Computed values

Compound  Space group  System  Functional  Result
trigonal VWTa2Te8  P3m1  biaxially strained by +1.6% in the (0001) plane  PBEsol+DMFT  electronic heat capacity coefficient γ 40.31 mJ/(mol K²)
orthorhombic Cu2PtSc  Pmmn  -  r²SCAN  energy above hull 47 meV/atom; cohesive energy 4.99 eV/atom; states at Fermi level 0.40 per eV per atom; unenhanced Sommerfeld coefficient 3.72 mJ/(mol K²); density 10.46 g/cm³; formation energy with spin-orbit coupling -0.599 eV/atom